Compound	Space group	Method	Result
MoW2Rh5	Amm2	r2SCAN meta-GGA	unit-cell volume 228.8 Å³; number of atoms in the cell 16; volume per atom 14.30 Å³
alpha-GaAgO₂	-	r2SCAN meta-GGA	volume of the conventional unit cell (hexagonal axes, 12 atoms) 143.6 Å³
NbCs₃O₂S₂	Imm2, No. 44	PET-OMat-S (machine-learned potential)	unit cell volume 612.1 Å³; number of formula units Z 2
perovskite CoCaH₃	-	DFT (PBE)	conventional cell volume 43.60 Å³; number of formula units Z 1
Pt₂PaTh	P2₁/c, No. 14	DFT (PBEsol)	unit-cell volume 362.6 Å³; number of formula units Z 4
ZrMgO₃	R3c, No. 161	r2SCAN meta-GGA	unit-cell volume (hexagonal axes, Z = 6) 344.0 Å³
NbCeO₄	C2/c, No. 15	DFT (PBEsol)	cell volume V (Z = 4) 310.0 Å³
InKP₂S₆	Imm2, No. 44	r2SCAN meta-GGA	unit cell volume (20 atoms) 515.6 Å³
V₂TiZrSi₈	C222, No. 21	r2SCAN meta-GGA	unit cell volume (24 atoms) 333.8 Å³; volume per atom 13.91 Å³
hcp Mg	P63/mmc	MEAM (force field)	conventional cell volume (2 atoms) 46.35 Å³
Ir₃RhO₈	Cmmm, No. 65	MACE-MPA-0 (machine-learned potential)	volume of the unit cell (24 atoms) 265.5 Å³
Cd₃Hg₂Se₅	I4̄m2, No. 119	r²SCAN+rVV10	unit cell volume 572.6 Å³; number of formula units Z 2
CsNCO	R3m, No. 160	DFT (PBEsol)	cell volume (hexagonal axes, Z = 3) 317.1 Å³; volume per atom 26.42 Å³
AgZrSi₂	P4/nmm, No. 129	DFT (PBEsol)	unit cell volume (8 atoms) 132.3 Å³
Se	C2/m, No. 12	rVV10	cell volume (4 atoms) 115.7 Å³; volume per atom 28.93 Å³
Li6Ag2B	Fm-3m	PET-MAD-S 1.6 (machine-learned potential)	volume of the conventional unit cell (36 atoms) 572.6 Å³
corundum (Al₂O₃)	-	DFT (PBEsol)	unit cell volume (hexagonal axes) 256.9 Å³; number of atoms in the cell 30; volume per atom 8.564 Å³
Mg₄SrS₂O₃	Cm, No. 8	DFT (PBEsol)	unit cell volume 317.5 Å³; number of formula units Z 2
CsRbCa2Bi2	P4mm	DFT (PBEsol)	unit-cell volume (6 atoms) 257.0 Å³
Sr2RuNbO6	P4/mmm	DFT (PBE)	cell volume (Z = 1) 129.7 Å³; volume per atom 12.97 Å³
lithium niobate-type TiMgO₃	-	r2SCAN meta-GGA	cell volume (hexagonal axes, Z = 6) 305.8 Å³; volume per atom 10.19 Å³
CrCuO₄	C2/c, No. 15	r²SCAN+U	volume of the conventional unit cell (Z = 4) 347.3 Å³
Au₁₅Pd₂Sr₂	R3̄m, No. 166	r2SCAN meta-GGA	unit cell volume (hexagonal axes) 1117 Å³; number of atoms in the cell 57; volume per atom 19.60 Å³
spinel Cr₂HgS₄	-	DFT (PBE)	volume of the unit cell 1104 Å³; number of formula units Z 8; volume per atom 19.72 Å³